La4O5Se (P-3m1)
functional: HSE06
calculated least direct gap: 3.59 eV
calculated band gap with spin-orbit coupling: 3.34 eV